Simulation summary

[r2SCAN, with the LDA for the positron] monoclinic HfZr₅N₅ [C2/m] (remark: may be too short): positron lifetime in the perfect crystal = 139 ps